Simulation summary

* cubic Al4Cu4La3 (space group I-43m, #217): DFT-r2SCAN permittivity at 633 nm (ε1) 2.5, permittivity at 633 nm (ε2) 24
* tetragonal Ga8PtZr2 (space group P4/mmm, #123): DFT-r2SCAN permittivity at 633 nm (ε1) -3.1, permittivity at 633 nm (ε2) 19